First-principles data

Compound & Symmetry & Method & Unit cell volume [Å³] & Number of formula units Z & Volume per atom [Å³] \\
\hline
Sc$_{4}$NO$_{3}$ & Pm$\bar{3}$m & DFT-HSE06 & 87.57 & 1 & 10.95 \\